Computed values

Within r2SCAN+rVV10, C₁₆H₁₈O₂ (#43) is found to have a C 2p orbital occupancy per atom of 2.9, an occupied C 2p band center relative to the valence band maximum of -4.99 eV, a H 1s orbital occupancy per atom of 0.7, an occupied H 1s band center relative to the valence band maximum of -5.51 eV, an O 2p orbital occupancy per atom of 4.2 and an occupied O 2p band center relative to the valence band maximum of -4.63 eV.
YNi4Cu8 (I4/mmm) was studied in DFT (r2SCAN), where its Y 4d orbital occupancy per atom equals 2.3, its occupied Y 4d band center relative to the Fermi level equals -3.15 eV, its Ni 3d orbital occupancy per atom equals 9.0, its occupied Ni 3d band center relative to the Fermi level equals -1.71 eV, its Cu 3d orbital occupancy per atom equals 9.8 and its occupied Cu 3d band center relative to the Fermi level equals -3.08 eV.
a WSe₂/TiNBr van der Waals heterostructure was studied in r2SCAN+rVV10 (remark: unreliable, as it has next to no gap), where its binding energy between the layers equals 13.51 meV/Å², its interlayer distance equals 3.523 Å and its interfacial dipole step ΔV equals -0.049 eV.
Ge4TeSe3 (Pmn21) was studied in HSE06+SOC, where its Seebeck coefficient at zero doping and 600 K with 1/τ(E) ∝ DOS(E) equals 126 uV/K and its Seebeck coefficient at zero doping and 900 K with 1/τ(E) ∝ DOS(E) equals 5 uV/K.
ScRh2Si3 (I4/mmm) was studied in DFT (r2SCAN), where its ε″ (interband, 0.5 eV) equals 48, its ε″ (interband, 0.75 eV) equals 38, its ε″ (interband, 1 eV) equals 45, its ε″ (interband, 1.25 eV) equals 34, its ε″ (interband, 1.5 eV) equals 22 and its ε″ (interband, 2 eV) equals 13.
The (101̄0) surface plane of Hf₄CN₃ (#164) (10.9 Å film) was studied in DFT-PBEsol, where its density of electronic states g(E) within roughly 0.2 eV on either side of the Fermi level equals 0.348 states/eV per atom.
Ta₂Rh₄Zn₃ (#12) was studied in DFT (r2SCAN), where its elastic constant C46 equals 1.3 GPa.
C₁₈H₁₅FO (#7) was studied in r2SCAN+rVV10, where its shortest C–H bond length equals 1.08 Å, its shortest C–C distance equals 1.21 Å, its shortest C–F bond length equals 1.40 Å and its shortest C–O bond length equals 1.44 Å.
Cr₆GaSi (#200) was studied in DFT (r2SCAN), where its cell volume per atom equals 12 Å³ per atom.
The (0001) surface plane of RbGdS₂ (#166) (top layer a half layer of Rb, then S, from the bulk band edges) was studied in r2SCAN+rVV10, where its surface ionisation energy equals 1.9 eV.
Within hybrid DFT (HSE06), Sc on Ga's site next to a vacancy of N in wurtzite GaN (P63mc) is found to have an E_bind (positive if bound) for E_F at the VBM of -0.10 eV, an E_bind (positive if bound) for E_F at midgap of 0.10 eV, an E_bind (positive if bound) for E_F at the CBM of 0.61 eV and an E_bind (positive if bound) for neutral pair from neutral constituents of 0.51 eV.
Ca₂Rh₂Ga₃Sn (#8) was studied in DFT (r2SCAN), where its ħω_p (intraband, unscreened) equals 4.69 eV, its smallest principal value of unscreened ħω_p equals 3.41 eV, its lowest volume plasmon energy E_p equals 13.57 eV, its localized surface plasmon resonance quality factor −ε_1/ε_2 at 633 nm equals 0.39, its solar absorptivity of the opaque material equals 40 % and its T_vis of a 10 nm film equals 38 %.